r²SCAN gives Bi4Y3La2Sb in Imm2, no. 44 a volume of the unit cell (20 atoms) of 667.5 Å³. MACE-MPA-0 (machine-learned potential) gives GaLuO3 in P63/mmc a volume of the unit cell (10 atoms) of 129.9 Å³. GGA-PBEsol predicts that InPS4 in I-4, no. 82 has a volume of the unit cell (12 atoms) of 286.6 Å³. GGA-PBEsol gives ordered Mg0.5Zn0.5Te in Pmn2_1, no. 31 a volume of the unit cell of 244.3 Å³ and a number of atoms in the cell of 8. TM gives RhLaAs in P6_3/mmc, no. 194 a volume of the unit cell (Z = 2) of 129.0 Å³. r²SCAN predicts that Al5Co2Y3 in P4/mbm, no. 127 has a volume of the unit cell of 371.4 Å³ and a number of atoms in the cell of 20. r²SCAN gives NaIrS2 in R-3m a volume of the unit cell (hexagonal axes) of 213.0 Å³, a number of formula units Z of 3 and a volume per atom of 17.75 Å³. r²SCAN predicts that Mg2HfZr2 in I4/mmm has a volume of the unit cell of 226.3 Å³, a number of formula units Z of 2 and a volume per atom of 22.63 Å³. LDA predicts that NiRu3 in Pmm2, no. 25 has a volume of the unit cell of 49.87 Å³ and a number of formula units Z of 1. EAM (force field) predicts that MgCuAg in Imma has a volume of the unit cell of 209.7 Å³ and a number of atoms in the cell of 12. GGA-PBE gives InAgSr2O4 in P4/mmm, no. 123 a volume of the unit cell (Z = 1) of 144.8 Å³. vdW-DF2 gives NbTiCSi in Pmm2, no. 25 a volume of the unit cell (8 atoms) of 119.3 Å³.